- Hg2SnGeBi3P in P1: r2SCAN meta-GGA conventional cell volume (Z = 1) 260.0 Å³
- Zn6SnO8 in Fm-3m: HSE06 hybrid DFT conventional cell volume 646.8 Å³, number of atoms in the cell 60
- SmPaO4 in R-3m: r2SCAN meta-GGA conventional cell volume (hexagonal axes) 241.9 Å³, number of atoms in the cell 18
- Pb4Sn2S3Se3 in Cm: PET-OMAD-S (machine-learned potential) conventional cell volume 633.8 Å³, number of formula units Z 2
- Sc4PSb3 in Cmmm: MACE-MPA-0 (machine-learned potential) conventional cell volume 380.7 Å³, number of formula units Z 2
- ZrPI in P3m1: PET-MAD-S 1.6+D3(BJ) (machine-learned potential) conventional cell volume 83.00 Å³, number of atoms in the cell 3
- MgPbS2 in C2/m: PET-OMat-S (machine-learned potential) conventional cell volume (24 atoms) 538.8 Å³
- AlB3As4 in P-6m2: GFN1-xTB (tight binding) (remark: doubtful: it relaxed to a cell whose proportions differ from the given one's by over 8%) conventional cell volume (8 atoms) 146.7 Å³
- Mg2Sn(CN2)N2 in P-3m1: r2SCAN meta-GGA conventional cell volume (Z = 1) 87.20 Å³
- AlWN3 in Cc: r2SCAN meta-GGA conventional cell volume (20 atoms) 319.2 Å³
- europium difluoride in P63mc: r2SCAN meta-GGA conventional cell volume (Z = 2) 95.70 Å³
- Cs4MgCdPb2 in C2/m: r2SCAN meta-GGA conventional cell volume 773.9 Å³, number of atoms in the cell 16, volume per atom 48.37 Å³